Simulation summary

- TiSn2Se6 (titanium tin selenide) [C2/m], -3% biaxial strain in the (001) plane: rVV10 density of electronic states g(E) within roughly 0.2 eV on either side of the Fermi level 0.374 states/eV per atom, strain energy per atom 11.23 meV/atom, direction-averaged in-plane stress σip (positive for tension) -2.260 GPa
- SrHfAu2 intermetallic [P4/mmm], on the lattice of SrHfPd2: OFR2 density of electronic states g(E) within roughly 0.2 eV on either side of the Fermi level 0.730 states/eV per atom
- BaSnBi2, (001) film, about 9 Å thick (on the ordered crystal's own axes), with As for the outermost Bi: GGA-PBEsol (remark: doubtful: the cells may differ in a second way, such as a distortion that only some of them made, so their differences needn't come from the stated change) density of electronic states g(E) within roughly 0.2 eV on either side of the Fermi level 0.596 states/eV per atom
- NiGe2 [Pnnm], on the lattice of PtGe2: GGA-PBEsol density of electronic states g(E) within roughly 0.2 eV on either side of the Fermi level 0.497 states/eV per atom, orientationally averaged unscreened plasma frequency 5.387 eV, ⟨ρλ⟩ (orientational average) 11.11 10⁻¹⁶ Ω m²
- YTiC [P4/nmm], on the lattice of YTiO: HSE density of electronic states g(E) within roughly 0.2 eV on either side of the Fermi level 0.439 states/eV per atom
- PtAl4Ge (platinum aluminum germanide) [P4/mmm]: HSE12s density of electronic states g(E) within roughly 0.2 eV on either side of the Fermi level 0.176 states/eV per atom
- BaNiSb (barium nickel antimonide) [P2_13], (001) face, 10.2 Å film: r²SCAN density of electronic states g(E) within roughly 0.2 eV on either side of the Fermi level 0.621 states/eV per atom
- V2MoCu intermetallic [Fm-3m]: r²SCAN density of electronic states g(E) within roughly 0.2 eV on either side of the Fermi level 1.187 states/eV per atom, orientationally averaged unscreened plasma frequency 4.004 eV, ⟨ρλ⟩ (orientational average) 7.957 10⁻¹⁶ Ω m²